DFT results

| Crystal | Symmetry | System | Theory | Remark | Result |
|---|---|---|---|---|---|
| ordered Hg0.5Cd0.5I2 | P-4m2 | - | r²SCAN+rVV10 shifted to the HSE06 gap | - | ordinary index no at 589 nm (E ⊥ c) 2.35; c-axis refractive index at 589 nm 2.39 |
| CaMgAu4Zn2 | R-3m | - | r²SCAN | - | average Bader volume per Ca atom 13.4 Å^3; average Bader volume per Mg atom 5.4 Å^3; average Bader volume per Au atom 25.6 Å^3; average Bader volume per Zn atom 13.9 Å^3 |
| AlGe3C3N | Pm | - | GGA-PBEsol | - | average electronic part of the relative permittivity 7.239; directionally averaged long-wavelength refractive index 2.691 |
| CoRh2Ir | Pmmm | - | r²SCAN | - | minimum Rh–Rh interatomic distance 2.58 angstrom; closest Co–Ir contact distance 2.64 angstrom |
| BaAu2In | P63/mmc | - | r²SCAN | - | spectral width of the indefinite-permittivity range 0.00 eV; ⟨ε2^inter⟩ (800–2500 nm) 21 |
| Zr4C2BiP | P-6m2 | - | r²SCAN | - | electric field gradient Vzz at C 0.21 ×10²¹ V/m²; EFG asymmetry parameter η at the C site 0.00; electric field gradient Vzz at Bi -61.8 ×10²¹ V/m²; EFG asymmetry parameter η at the Bi site 0.00; Bi quadrupolar coupling magnitude 630 MHz; maximum bismuth nuclear quadrupole resonance (NQR) frequency 105 MHz |
| amorphous As5Se86Te9 | - | - | r²SCAN+rVV10 | a learned potential made the glass | cv (harmonic, 500 K) 0.295 kJ/(kg K); cv (harmonic, 600 K) 0.297 kJ/(kg K) |
| Yb2GeSe4 | P21/m | - | r²SCAN+rVV10 | - | ρ 7.03 g cm⁻³ |
| FePt4 | I4/m | - | r²SCAN | - | elastic modulus c16 -20.7 GPa |
| ordered Hg0.75Cd0.25S | I-42m | hole transport | r²SCAN+SOC | The undoped crystal's own electrons and holes change the coefficient by 10 μV/K or more up to 10¹⁸ per cm³ at 300 K, up to 10¹⁹ at 600 K and up to 10²⁰ at 900 K, and the second set's often at heavier doping and lower temperature too. Those values, of which some even have their sign reversed, hang on the gap, and on giving electrons and holes the same relaxation time. r2SCAN usually makes a gap too narrow. HSE06 gives these bands a gap of 0.82 eV | Seebeck coefficient at 900 K and a carrier concentration of 1e+18 cm⁻³ -81 μV K⁻¹; Seebeck coefficient at 900 K and a carrier concentration of 1e+19 cm⁻³ 48 μV K⁻¹; Seebeck coefficient at 900 K and a carrier concentration of 1e+20 cm⁻³ 301 μV K⁻¹; Seebeck coefficient at 900 K and a carrier concentration of 1e+21 cm⁻³ 143 μV K⁻¹ |
| SmCo4B | P6/mmm | - | r²SCAN | - | Sm 5d PDOS at EF (states/eV/Sm atom) 0.31; Co 3d PDOS at EF (states/eV/Co atom) 0.57; B 2p PDOS at EF (states/eV/B atom) 0.22 |
| Mg2Pt4Cu2B | I4/mmm | - | r²SCAN | - | elastic modulus c11 320 GPa; elastic modulus c12 118 GPa; elastic modulus c13 121 GPa; elastic modulus c33 226 GPa; elastic modulus c44 28.5 GPa; elastic modulus c66 54.8 GPa |
| Ca3Mg2Cu2P4 | P-3m1 | - | HSE | - | lowest zone-center optical phonon frequency (negative if imaginary) 76.04 1/cm |
| CePuMn2As2O2 | P4mm | - | r²SCAN | - | energy above hull (E_hull) 0.0 meV/atom; cohesive energy per atom 5.19 eV per atom; ρ 7.71 g cm⁻³ |
| Cs2RbZrOF5 | I4mm | - | r²SCAN+SOC | - | SOC-induced valence-band spin splitting 9 meV; spin-splitting energy ΔE (CB) 0.00 meV |
| monoclinic Nb2O5(001)/tetragonal InGaP2(100) [zincblende (110)] junction | - | - | r²SCAN+rVV10 | - | work per unit area to separate the interface into two free surfaces 0.559 J/m^2; d_min (film–substrate) 1.62 angstrom; interface dipole Δ 0.118 eV |